[DFT (PBE)] Ni₃Rb₂Se₄ [P6₃/mmc]: unit cell volume (18 atoms) = 485.5 Å³
[r2SCAN meta-GGA] Ag₂BScSe₄ [I-4]: unit cell volume (16 atoms) = 372.4 Å³, volume per atom = 23.28 Å³
[PET-OMat-S (machine-learned potential)] Ag₂Pt [P2/m]: unit-cell volume (Z = 4) = 202.3 Å³
[DFT (PBE)] CdCu₂O₃ [Cm]: cell volume (24 atoms) = 312.5 Å³
[r2SCAN meta-GGA] Br₂Cl₄MoRb₂ [I4/mmm]: unit cell volume (18 atoms) = 544.3 Å³, volume per atom = 30.24 Å³
[HSEsol] Ni12AlBi3 [P4/mmm]: conventional cell volume (Z = 1) = 198.1 Å³
[HSE06 hybrid DFT] AgH₅Mg₂ [Cmcm]: volume of the unit cell = 350.4 Å³, number of formula units Z = 4
[revTPSS] rock-salt NTi [Fm-3m]: unit cell volume = 76.34 Å³, number of formula units Z = 4
[r2SCAN meta-GGA] Hg₃Lu₂Y [P4/mmm]: cell volume = 146.0 Å³, number of formula units Z = 1
[r2SCAN meta-GGA] IrO₈Pt₃ [P6₃mc]: unit cell volume = 287.3 Å³, number of atoms in the cell = 24
[PET-OMat-S (machine-learned potential)] Li₂O [Pn-3m]: unit cell volume (6 atoms) = 72.96 Å³
[HSE06 hybrid DFT] AlAs₄CuSi₂ [Pc]: unit-cell volume = 338.9 Å³, number of formula units Z = 2, volume per atom = 21.18 Å³
[r²SCAN+rVV10] F₅Hg₅O₂ [P-1]: cell volume V = 373.7 Å³, number of atoms in the cell = 24, volume per atom = 15.57 Å³
[r2SCAN meta-GGA] B₂CaGd₄O₁₀ [P-1]: unit cell volume = 231.4 Å³, number of atoms in the cell = 17
[HSE06 hybrid DFT] HfZr5As8 [I-4]: unit cell volume = 535.6 Å³, number of formula units Z = 2
[DFT (PBEsol)] GaIn₃O₆ [R3]: cell volume (hexagonal axes) = 358.4 Å³, number of formula units Z = 3
[MACE-MPA-0 (machine-learned potential)] HfZrGe [P4/nmm]: conventional cell volume (Z = 2) = 119.2 Å³
[HSEsol] InKS₄Y₂ [C2/m]: volume of the unit cell (Z = 2) = 399.8 Å³, volume per atom = 24.99 Å³
[r2SCAN meta-GGA] CaF₄Mg [I4₁/a]: conventional cell volume = 297.1 Å³, number of atoms in the cell = 24
[r2SCAN meta-GGA] Mo₂N₇Sr₅ [P-1]: unit-cell volume = 499.5 Å³, number of atoms in the cell = 28
[SevenNet-l3i5 (machine-learned potential)] Fe₂Mn₂Ni₁₁Pd [Amm2]: cell volume V = 366.0 Å³, number of atoms in the cell = 32
[PBE+D3(BJ)] 3R-MoS₂ [R3m]: unit cell volume (hexagonal axes, Z = 3) = 154.5 Å³
[r²SCAN+SOC] Na2ScInCl6 [R3]: volume of the conventional unit cell (hexagonal axes) = 811.2 Å³, number of formula units Z = 3
[DFT (PBEsol)] Br₂CaO₆ [C2/c]: cell volume V (Z = 4) = 535.5 Å³
[r2SCAN meta-GGA] MgZr4Zn [P4/mmm] (remark: doubtful: it relaxed to a cell whose proportions differ from the given one's by over 8%): cell volume V = 131.1 Å³, number of atoms in the cell = 6, volume per atom = 21.85 Å³
[MACE-MPA-0+D3(BJ) (machine-learned potential)] Pb2ZrTiO6 [Amm2]: conventional cell volume (20 atoms) = 277.4 Å³, volume per atom = 13.87 Å³
[DFT (PBEsol)] AlF₆Rb₂ [P-3m1]: unit cell volume = 139.8 Å³, number of atoms in the cell = 9
[rev-vdW-DF2] paraelectric SbSI [Pnma]: unit cell volume = 356.1 Å³, number of atoms in the cell = 12
[r²SCAN+rVV10] As₄Cs₂Mn₇Te₂ [Cmm2]: volume of the conventional unit cell = 772.5 Å³, number of atoms in the cell = 30
[MACE-MPA-0 (machine-learned potential)] ilmenite LiNbO₃: unit cell volume (hexagonal axes, 30 atoms) = 352.5 Å³, volume per atom = 11.75 Å³
[r2SCAN meta-GGA] Y3Ag4Sn4 [C2/m]: unit cell volume = 510.4 Å³, number of atoms in the cell = 22
[r2SCAN meta-GGA] CaO₄Y₂ [Cmcm]: unit cell volume = 394.7 Å³, number of atoms in the cell = 28